Computed values

According to r²SCAN, KYC2O6 (#15) has a G of 27 GPa and an elastic modulus (E) of 70 GPa.
At the r²SCAN level, B2 ZnLa shows a G of 27.3 GPa, an elastic modulus (E) of 69.2 GPa, a Poisson ratio of 0.27, a density ρ of 6.42 g/cc, a B of 49.6 GPa and a Ranganathan–Ostoja-Starzewski anisotropy index of 0.74.
At the PBEsol level, PdCoSr2As2 (#187) shows a G of 35 GPa and an elastic modulus (E) of 91 GPa.
At the r²SCAN+rVV10 level, Hf2NbIn (Cmcm) shows a G of 53 GPa and an elastic modulus (E) of 138 GPa.
At the r²SCAN level, Ir3Rh5 (#123) shows a G of 190 GPa, an elastic modulus (E) of 474 GPa, a Poisson ratio of 0.25, a density ρ of 16.3 g/cc, a B of 317 GPa and a Ranganathan–Ostoja-Starzewski anisotropy index of 0.21.
At the r²SCAN+U level, AlVMoO6 (P42nm) shows a G of 133 GPa, an elastic modulus (E) of 340 GPa, a Poisson ratio of 0.27, a density ρ of 5.01 g/cc, a B of 251 GPa and a Ranganathan–Ostoja-Starzewski anisotropy index of 0.81.
According to r²SCAN, In2AuLa3 (#164) has a G of 9 GPa and an elastic modulus (E) of 25 GPa.
According to r²SCAN+U, Mn2K3O8 (#166) has a G of 16 GPa and an elastic modulus (E) of 42 GPa.